- MgRh8 (I4/mmm): DFT (r2SCAN) real part of the dielectric constant at a wavelength of 633 nm -27, imaginary relative permittivity (2nk) at 633 nm 30
- HfTaCu (P4/nmm, tetragonal): DFT (r2SCAN) real part of the dielectric constant at a wavelength of 633 nm 8.4, imaginary relative permittivity (2nk) at 633 nm 21